[r2SCAN+rVV10 with HSE06 band edges] ZnTmCsTe₃ (Cmcm, #63), Al dopant on a Zn site (Al_{Zn}), at the allowed chemical potentials that minimize its formation energy: formation energy with the Fermi level at midgap = 0.19 eV
[DFT-r2SCAN] Zn₁₅Ti (P-6m2, #187): bare conduction-electron plasma energy E_p = 4.80 eV, lowest bare plasma energy over all polarisations = 3.80 eV, lowest plasmon excitation energy = 13.70 eV, localised surface plasmon Q factor (−ε_1/ε_2) for 633 nm light = 0.49, fraction of incident sunlight absorbed by an opaque specimen = 25 %, visible light transmittance of a 10 nm film = 10 %
[DFT-r2SCAN] V3Ge (P4/mmm): crystal density = 6.97 g/cm3
[r2SCAN+D3(BJ)-ATM] Al₄Ga₄TeSe₇ (P3m1, #156): lowest zone-center optical phonon frequency (negative if imaginary) = 12.26 cm-1, average ε_∞ = 6.500, direction-averaged n(0) = 2.549
[DFT-r2SCAN] BaZn(SO4)2 (P-3): mean Ba on-site force constant = 82 N/m, mean Zn on-site force constant = 134 N/m, mean S on-site force constant = 1237 N/m, mean O on-site force constant = 360 N/m
[DFT-PBEsol] FePdCu2 (P4mm), -2% uniaxial strain along [100]: D(E) averaged from about 0.2 eV below to about 0.2 eV above E_F = 0.595 states/eV per atom, avg. Fermi velocity v_F = 4.420 10⁵ m/s, spin polarization near E_F = -41.95 %, largest atomic spin magnetic moment = 2.733 Bohr magnetons, elastic strain energy = 2.863 meV per atom, σ (uniaxial, tension positive) = -4.014 GPa
[r2SCAN+rVV10] Bi₂InMg₂ (P2₁/m, #11): interband ε_2 at 3 eV = 19, interband ε_2 at 5 eV = 5.7
[r2SCAN with HSE06 band edges] Al₃O₃N (R-3m, #166), Mg dopant on an Al site (Mg_{Al}), 3a site, fractional coordinates 0, 0, 0, growth limit where the defect forms most readily (remark: further charges may be stable): E_f(q = 0, E_F = E_VBM) = 1.87 eV, E_f(q = -1, E_F = E_VBM) = 3.18 eV